Calculations on Ga2NP (#26) with HSE06 hybrid DFT yield a volume of the unit cell of 123.3 Å³ and a number of formula units Z of 2.
With DFT (PBE), we obtain for gallium antimonide-I a unit cell volume of 243.5 Å³ and a number of atoms in the cell of 8.
Calculations on SiS2 (C2/m) with DFT (PBEsol) yield a conventional cell volume (18 atoms) of 303.6 Å³.
Calculations on titanium iron hydride (Ti6Fe6H) (#123) with r2SCAN meta-GGA yield a unit cell volume (Z = 1) of 164.8 Å³.
Calculations on antifluorite Na2S (Fm-3m) with mBEEF yield a volume of the unit cell (12 atoms) of 269.4 Å³.
With DFT (PBEsol), we obtain for lithium indium bismuth iodide (LiIn2BiI6) (#146) a volume of the conventional unit cell (hexagonal axes) of 1283 Å³, a number of formula units Z of 3 and a volume per atom of 42.77 Å³.
Calculations on delta-Ni2Al3 with PET-OMat-S (machine-learned potential) yield a volume of the unit cell (5 atoms) of 69.02 Å³.
With DFT (PBEsol), we obtain for magnesium aluminum phosphide (MgAl2P2) (#194) a volume of the conventional unit cell (Z = 2) of 192.7 Å³.
Calculations on SrAuAg intermetallic (#187) with DFT-LDA yield a unit cell volume (Z = 1) of 72.25 Å³.
Calculations on IrBi2 intermetallic (#12) with r2SCAN+rVV10 yield a volume of the unit cell (Z = 4) of 308.5 Å³ and a volume per atom of 25.71 Å³.
Calculations on La2HgO2S2 (#137) with HSE06 hybrid DFT yield a volume of the conventional unit cell of 289.9 Å³ and a number of formula units Z of 2.
Calculations on BaScB2O6 (R-3) with r2SCAN meta-GGA yield a volume of the conventional unit cell (hexagonal axes) of 392.6 Å³, a number of formula units Z of 3 and a volume per atom of 13.09 Å³.
With PET-OMat-S (machine-learned potential), we obtain for MgZn5 intermetallic (#189) a cell volume V of 95.83 Å³, a number of atoms in the cell of 6 and a volume per atom of 15.97 Å³.
With PET-OMAD-S (machine-learned potential), we obtain for AgGaSeTe (#123) a conventional cell volume (4 atoms) of 87.94 Å³.
Calculations on neodymium terbium chloride (NdTbCl3) (#12) with r2SCAN+rVV10 yield a cell volume (20 atoms) of 539.8 Å³.
Calculations on vanadium technetium chloride (VTcCl6) (#149) with r2SCAN+U yield a unit-cell volume of 197.0 Å³, a number of atoms in the cell of 8 and a volume per atom of 24.62 Å³.
With PET-MAD-S 1.6 (machine-learned potential), we obtain for Pd5PbSn intermetallic (#160) a unit cell volume (hexagonal axes, Z = 3) of 377.9 Å³.
With SevenNet-l3i5 (machine-learned potential), we obtain for PtNi2 (P-3m1) a unit cell volume of 39.01 Å³ and a number of formula units Z of 1.
With PBE+D3(BJ), we obtain for Sn4S4SeTe3 (Pm) a cell volume V (12 atoms) of 326.7 Å³.
Calculations on NaAg5Po2F2 (#139) with DFT (PBEsol) yield a conventional cell volume of 393.2 Å³ and a number of atoms in the cell of 20.
Calculations on cadmium hafnium fluoride (CdHfF6) (#123) with SevenNet-0+D3(BJ) (machine-learned potential) yield a unit cell volume (Z = 1) of 167.4 Å³ and a volume per atom of 20.93 Å³.
Calculations on Cd2AsI (#156) with DFT (PBEsol) (remark: doubtful) yield a unit cell volume (Z = 1) of 112.7 Å³ and a volume per atom of 28.18 Å³.
With DFT-LDA, we obtain for scandium sulfide (Sc3S2) (#166) a cell volume (hexagonal axes, 15 atoms) of 275.5 Å³.
Calculations on Ba3Ag2 intermetallic (#65) with r2SCAN meta-GGA yield a cell volume (10 atoms) of 419.3 Å³ and a volume per atom of 41.93 Å³.